First-principles data

* MnCu2LiCl6 (C2/c): r2SCAN+U E_hull 29 meV/atom, DOS at the Fermi level 0.19 per eV per atom, bare Sommerfeld coefficient 4.5 mJ/(mol K²), volumetric mass density 3.17 g/cm3
* MoRh4Pt4 (I4/mmm): r2SCAN E_hull 9 meV/atom, energy of cohesion 5.77 eV per atom, DOS at the Fermi level 0.93 per eV per atom, bare Sommerfeld coefficient 19.71 mJ/(mol K²), volumetric mass density 16.36 g/cm3, ΔEf with SOC -0.194 eV per atom
* TaCo2Si2 (I4/mmm), biaxial ε∥ = -2.4%, (100) plane: PBEsol+DMFT linear specific heat coefficient γ 6.250 mJ/(mol K²)
* Sn7Ir2Ru (Fmm2): r2SCAN E_hull 0.0 meV/atom, energy of cohesion 4.58 eV per atom, DOS at the Fermi level 0.29 per eV per atom, bare Sommerfeld coefficient 6.9 mJ/(mol K²), volumetric mass density 10.49 g/cm3, ΔEf with SOC -0.231 eV per atom
* Pt5Ru (Cmmm): PBEsol+DMFT linear specific heat coefficient γ 27.444 mJ/(mol K²)
* ZnRh2W (P4/mmm): r2SCAN, harmonic, at constant volume r2SCAN harmonic phonon heat capacity at 298 K 94.0 J/(mol K)
* amorphous 55.7SnO2·19Al2O3·17.7SiO2·7.6In2O3: r2SCAN+rVV10 (remark: a learned potential made the glass) vibrational entropy at 300 K 2.08 k_B per atom, zero-point vibrational energy 79.1 meV/atom
* Al2Mg7Ba3 (R-3m): r2SCAN E_hull 62 meV/atom, energy of cohesion 2.19 eV per atom, DOS at the Fermi level 0.63 per eV per atom, bare Sommerfeld coefficient 17.8 mJ/(mol K²), volumetric mass density 2.93 g/cm3
* Ga2PdRh (P4/mmm): r2SCAN E_hull 90 meV/atom, energy of cohesion 4.41 eV per atom, DOS at the Fermi level 0.42 per eV per atom, bare Sommerfeld coefficient 4.00 mJ/(mol K²), volumetric mass density 10.31 g/cm3
* Cu6LaGe2 (P4/mmm): r2SCAN E_hull 69 meV/atom, energy of cohesion 4.16 eV per atom, DOS at the Fermi level 0.35 per eV per atom, bare Sommerfeld coefficient 7.38 mJ/(mol K²), volumetric mass density 8.05 g/cm3
* SnRuMg2 (P63/mmc): PBEsol+DMFT linear specific heat coefficient γ 6.228 mJ/(mol K²)
* NbLi3O3 (Pmn21): PET-MAD, harmonic, at constant volume, on a structure that the potential relaxed and DFT didn't harmonic heat capacity at 298 K by a learned potential 126.7 J/(mol K)